corundum (aluminum oxide), La_{Al}-Zr_{Al} complex by PBE0 -> (3+/2+) CTL above the VBM 0.45 eV, (2+/+) CTL above the VBM 0.85 eV, (+/0) CTL above the VBM 6.51 eV, (0/−) CTL above the VBM 7.40 eV
Ba₂SiAsP (space group Pmmn, #59) by r²SCAN+rVV10 -> principal component of the electric field gradient at the arsenic site 17.6 ×10²¹ V/m², asymmetry parameter of the electric field gradient at As 0.56, magnitude of C_Q(As) 132 MHz, highest-frequency As NQR line 69.5 MHz, principal component of the electric field gradient at the phosphorus site 9.37 ×10²¹ V/m², asymmetry parameter of the electric field gradient at P 0.17
SnO (space group Pca21) by r²SCAN with spin–orbit coupling -> σ/τ (undoped, 900 K) 9e-05 ×10¹⁸ per Ω m s
K₂NpPuO₆ (potassium neptunium plutonium oxide) (space group Fm3̄m, #225) by r²SCAN shifted to the HSE06 gap -> direct absorption edge (α = 10 μm⁻¹) 3.55 eV, direct contribution to the absorption coefficient at 589 nm 0.00 per μm, ideal solar cell efficiency η (thickness L = 0.5 μm, direct absorption) 3.6 %
layered monoclinic germanium disulfide, F_{S} center, at (0.22, 0.04, 0.38), Wyckoff 4e, for the growth condition that minimizes the defect's E_f by r²SCAN+rVV10 with HSE06 band edges (remark: further charges may be stable) -> formation energy (charge +1, Fermi level at VBM) -0.52 eV, formation energy (charge 0, Fermi level at VBM) 1.43 eV, formation energy (charge -1, Fermi level at VBM) 3.33 eV
Cr₂AgSe₄ (chromium silver selenide) (space group Fd3̄m, #227), moments aligned in the same direction by GGA-PBEsol -> magnetic moment 0.8 μB per atom
Mo₂N (001) on top of Ba₃Nb₂O₈ (0001) by r²SCAN+rVV10 (remark: this method failed a lab check: work of separation) -> interfacial work of separation 0.86 J/m^2
Ho3Os (space group Pnma) by r²SCAN -> heat of formation -0.3 eV per atom